DFT results

formula; symmetry; theory; result
Sr3Ag2Ga9; No. 71; r²SCAN; "rigidity modulus 38 GPa; modulus of elasticity 93 GPa"
Ni7O8; No. 225; r2SCAN+U+rVV10; volume 9.4 Å3/atom